Formula	Space group	Case	Theory	Remark	Result
rhombohedral H₆O₂ICl	R3m, No. 160	-2% biaxial strain in the (0001) plane	rVV10	-	lowest q = 0 optical phonon frequency ν_opt (minus sign if imaginary) 70.58 cm-1
rhombohedral Zr₂MgC	R-3m, No. 166	-	DFT (r2SCAN)	-	E_form -0.56 eV atom⁻¹
TiMnInC	P63mc	-	SevenNet-0 (machine-learned potential)	-	lowest q = 0 optical phonon frequency ν_opt (minus sign if imaginary) 54.60 cm-1
SiS₂(010) [Ibam] covered by CaCO₃(10-14) [R-3c]	-	-	r2SCAN+rVV10	-	W_sep 0.28 J/m²; closest atomic contact across the interface 3.02 Å; interface dipole (ID) 0.24 eV
cubic PtCo₄Mo	F-43m, No. 216	-	MVS	doubtful	near-Fermi-level density of states (DOS, window half-width ≈ 0.4 eV) 1.218 states/eV per atom; spin polarisation near the Fermi level -54.61 %; maximum atom-resolved spin moment 1.830 Bohr magnetons
β-V₂O₅P	I4₁/amd, No. 141	-	DFT (r2SCAN)	-	volume per atom 11.2 Å³ per atom
Bi2NiTeO8	Cmmm	-	r2SCAN+U	-	ρλ product along the least favorable axis 105 ×10⁻¹⁶ Ω m²
triclinic ScNH₃Br₃	P-1, No. 2	-	r2SCAN+rVV10	-	effective mass of electrons 6.60 m0
a-Si₁₈.₁B₈.₇Zr₈O₆₅.₂	-	-	r2SCAN+rVV10	a learned potential made the glass	density d 2.89 g cm⁻³
perovskite potassium magnesium fluoride	Pm-3m, No. 221	+1.12% shear strain between [001] and [110]	DFT-PBEsol	-	energy difference ΔE with respect to the unstrained lattice 0.198 meV atom⁻¹; τ 0.518 GPa
Ru3CuGa4	Pmmm	-	DFT (r2SCAN)	-	imaginary dielectric function ε2 (interband only) at 3 eV 13; imaginary dielectric function ε2 (interband only) at 5 eV 7.6
triclinic C₄₉H₂₆	P1, No. 1	-	r2SCAN+rVV10 shifted to the HSE06 gap	-	computed E_onset − Eg 0.07 eV; theoretical maximum power conversion efficiency of a 0.5 μm thick solar cell from direct absorption 14.6 %
tetragonal W₆VNb	P4/mmm, No. 123	-	DFT (r2SCAN)	-	L* (CIELAB colour) 79; a* coordinate in CIELAB color space 2; b* (CIELAB color) 2; chroma C* 3
tetragonal ZnIr₄La₂As₃	P-4m2, No. 115	-	DFT (r2SCAN)	-	average interband ε₂ between 800 and 2500 nm 22
wurtzstannite copper zinc silicon selenide	-	-	Boltzmann equation in r2SCAN	-	proportion of κL due to wave-like phonon tunnelling at room temperature (Boltzmann equation, r2SCAN) 2.86 %; ratio of maximum to minimum directional lattice thermal conductivity at room temperature from the Boltzmann transport equation with the r2SCAN functional 1.28; lowest directional κL at room temperature (r2SCAN, phonon BTE) 4.22 W/mK; average frequency-normalised phonon broadening at room temperature at the r2SCAN level 2.1 %; direction-averaged lattice contribution to the thermal conductivity at room temperature from Boltzmann transport theory at the r2SCAN level 4.88 W/mK
KIrIO6	P312	-	DFT (r2SCAN)	-	modulus of the Ir atomic spin moment with SO coupling 0.41 Bohr magnetons; total spin moment (SOC included) 0.93 μB per formula unit